First-principles data

Ni2Co6SiGe3 [P3m1] by r2SCAN (remark: another spin order may be lower) -> total spin moment 4.99 μB per formula unit
LuHBr [R-3m] by r2SCAN+rVV10 -> magnetic moment per formula unit 0.00 μB
Li-Au-Ga compound LiAuGa2 [Fm-3m] by r2SCAN -> magnetic moment 0.00 μB per formula unit
strontium beryllium germanide SrBeGe [P63/mmc] by r2SCAN+rVV10 -> magnetic moment per formula unit 0.00 μB
BeN3Br [C2/c] by r2SCAN+rVV10 -> total magnetic moment 0.00 μB/formula unit
Mn-Fe-Ni compound Mn2FeNi [P4/mmm] by PBEsol -> total magnetic moment 7.41 μB/formula unit
Ni2NbSi [P-3m1] by r2SCAN -> net magnetic moment 0.00 μB per formula unit
magnesium niobium oxide Mg3Nb6O11 [P-3m1] by PBE -> total magnetic moment 0.00 μB/formula unit